Simulation summary

formula & symmetry & functional & result \\
\hline
TiPuCaO$_6$ & P$\bar{3}$1c & DFT (r2SCAN) & local magnetic moment on Pu 2.04 μB; local magnetic moment on O -0.07 μB \\
RhFe$_4$Hf & F$\bar{4}$3m & DFT (r2SCAN) & local magnetic moment on Hf -0.40 μB; local magnetic moment on Fe 2.70 μB; local magnetic moment on Rh 0.92 μB \\
MoTlH$_2$Br$_8$ & P$\bar{1}$ & r2SCAN+U+rVV10 & local magnetic moment on Tl -0.21 μB; local magnetic moment on Mo 1.55 μB \\
TaRb$_3$Cl$_7$ & P4/mbm & r2SCAN+rVV10 & local magnetic moment on Ta 0.54 μB \\
Ba2LaRhO6 & Fm-3m & DFT (r2SCAN) & local magnetic moment on Rh 0.97 μB; local magnetic moment on O 0.12 μB \\
Rb4CeNp3S8 & R-3m & r2SCAN+rVV10 & local magnetic moment on Ce 1.03 μB; local magnetic moment on Np 3.66 μB \\
NpBaNa$_2$F$_8$ & I$\bar{4}$m2 & DFT (r2SCAN) & local magnetic moment on Np 2.65 μB \\
AgScY$_2$ & P4/mmm & DFT (r2SCAN) & local magnetic moment on Y 0.26 μB; local magnetic moment on Sc 0.84 μB \\
CoBa$_3$O$_4$ & C2/c & r2SCAN+U & local magnetic moment on Co 2.32 μB \\
AuBa$_6$N$_3$ & P2$_1$/m & r2SCAN+rVV10 & local magnetic moment on Au 0.04 μB \\
IrFeSi & Pnma & DFT (r2SCAN) & local magnetic moment on Fe 2.73 μB; local magnetic moment on Ir 0.17 μB; local magnetic moment on Si -0.05 μB \\
RuCo$_3$Mn$_4$ & Pmmm & DFT (r2SCAN) & local magnetic moment on Ru -0.29 μB \\
Ti3Co2Ir & P4/mmm & DFT (r2SCAN) & local magnetic moment on Co 1.52 μB; local magnetic moment on Ir 0.06 μB \\
Rb2CdUTe4 & P2/m & r2SCAN+rVV10 & local magnetic moment on U 2.23 μB \\
Pt$_5$MnSc$_4$ & P4/mmm & DFT (r2SCAN) & local magnetic moment on Mn 4.19 μB \\
ScTaMn4 & R3m & DFT (r2SCAN) & local magnetic moment on Sc -0.27 μB; local magnetic moment on Ta -0.71 μB \\